Computed values

We ran r2SCAN+rVV10 on amorphous As44Sb17Si9Se30 (remark: a learned potential made the glass) and found that its harmonic heat capacity (500 K) is 0.305 J/(g K) and its harmonic heat capacity (600 K) is 0.307 J/(g K).